## BaRhIn4 (Pmma)
r2SCAN meta-GGA results
Re ε_r at 633 nm wavelength: -5.0
imaginary dielectric function ε_2(633 nm): 25

## Pb1 Si3 (P-4m2), substitutional indium impurity at the lead site, 1-in-8 replacement
LAK results
mean density of states in a window of roughly ±0.4 eV centred on E_F: 0.178 states/eV per atom

## TlInTe2(100) with a SmRh(111) overlayer
r2SCAN+rVV10 results
minimum distance across the interface d_min: 2.64 Å
interface dipole: -1.20 eV

## Mn3 Sn1 Ta2 (P6_3/mmc)
r2SCAN meta-GGA results
product of resistivity and electron mean free path along the least favourable axis: 39.7 ×10⁻¹⁶ Ω m²

## Mn1 O1 Zr3 (Cmcm)
r2SCAN meta-GGA results
formation enthalpy: -1.17 eV/atom

## Cr1 Ge3 La1 (P6_3/mmc)
r2SCAN meta-GGA results
mean La Bader volume: 21.3 Å3
mean Cr Bader volume: 12.4 Å3
mean Ge Bader volume: 21.8 Å3

## C9H6Cu3O9 (P21/m)
r2SCAN+rVV10 shifted to the HSE06 gap results
589 nm refractive index along an indicatrix axis inclined at 24° to a: 1.58
refractive index (589 nm, 30° from c): 1.94
b-axis refractive index at 589 nm: 1.95

## Hf2 N2 O1 (P1)
r2SCAN meta-GGA results
B/G: 2.07
longitudinal elastic wave velocity (v_l): 5.93 km s⁻¹
transverse wave speed c_T: 3.21 km s⁻¹
average sound velocity: 3.59 km s⁻¹
θ_D: 458 K
glass limit of κ_lat: 1.3 W/m·K

## SrTl2 (P63/mmc)
r2SCAN meta-GGA results
Im ε_inter at ħω = 3 eV: 11
Im ε_inter at ħω = 5 eV: 3.5

## Ge1 Pd1 S2 Te1 (C2/m)
HSE06 hybrid DFT results
remark: doubtful: it includes the strain energy of another functional's geometry
formation enthalpy: -0.39 eV/atom

## cubic C(111) with a Ti(0001) overlayer
r2SCAN+rVV10 results
minimum distance across the interface d_min: 2.07 Å

## Cd1 Mg3 O4 (R-3m)
r2SCAN meta-GGA results
CBM effective mass: 0.40 m_e

## Ag2 Au1 Te3 (Immm)
r2SCAN meta-GGA results
density of states at the Fermi level with spin-orbit coupling: 0.47 per eV per atom

## Al2 B1 Ca1 Ru2 (P4/mmm)
r2SCAN meta-GGA results
Re ε_r at 633 nm wavelength: 2.3
imaginary dielectric function ε_2(633 nm): 10

## CsErVBr6 (P312)
r2SCAN+U+rVV10 results
electron effective mass in the ab plane: 7.1 m_e
conduction-band effective mass along c: 11 m_e

## CsRbTl2Hg2S4 (P2), -0.5% biaxial strain in the (001) plane
HSE06 hybrid DFT results
calculated direct band gap: 2.232 eV

## MnRhZnGa (F-43m)
r2SCAN meta-GGA results
remark: elastically unstable
volumetric mass density: 8.86 g/cm3

## KBaPO4 (Pnma), holes
HSE06 + spin-orbit coupling results
remark: The holes are so heavy that they may hop rather than move in bands, which the calculation assumes
maximum PF/τ at room temperature: 14 ×10¹⁰ W/(m K² s)
maximum PF/τ at 600 K: 16 ×10¹⁰ W/(m K² s)

## Au1 Ir3 Si4 Y2 (P-4m2)
HSE06 hybrid DFT results
calculated band gap: 0.00 eV

## Ca2 Pt2 Sn3 (C2/m)
r2SCAN meta-GGA results
ω_p: 4.47 eV
√⟨v_F²⟩: 6.61 ×10⁵ m/s
λ × ρ_0: 17.2 ×10⁻¹⁶ Ω m²
minimum plasma frequency: 4.04 eV
largest principal plasma frequency: 4.88 eV
product of bulk resistivity and mean free path (ρ_0λ) along the optimal axis: 14.5 ×10⁻¹⁶ Ω m²

## C12H20Cl2N2O2Pd (P2_1)
r2SCAN+rVV10 shifted to the HSE06 gap results
b-axis refractive index at 589 nm: 1.67
589 nm refractive index along an indicatrix axis inclined at 41° to a: 1.76
refractive index (589 nm, 26° from c): 1.81

## O7 P2 Ru1 (P-1)
r2SCAN meta-GGA results
B/G: 1.67
longitudinal elastic wave velocity (v_l): 5.85 km s⁻¹
transverse wave speed c_T: 3.38 km s⁻¹
average sound velocity: 3.75 km s⁻¹
θ_D: 480 K
glass limit of κ_lat: 1.3 W/m·K

## Ba2 O7 Si2 Zn1 (C2/c)
r2SCAN meta-GGA results
electron Fröhlich parameter α_e: 2.55
electron polaron binding energy: 130 meV
polaronic electron mass: 0.72 m_e
Frohlich coupling strength for holes: 7.00
mean polar LO phonon energy: 49 meV

## Y2Ru3PtSi4 (P-4m2)
r2SCAN meta-GGA results
average Bader charge of Y: 1.79 e
average Bader charge of Ru: -1.07 e
average Bader charge of Pt: -1.65 e
average Bader charge of Si: 0.32 e